Computed values

Compound; Symmetry; Case; Theory; Result
KScO2; R-3m; -; r2SCAN meta-GGA; formation energy per atom -3.02 eV atom⁻¹
AlGa2InSb4; Pmm2; under 4 GPa; r2SCAN meta-GGA; calculated electronic band gap 0.89 eV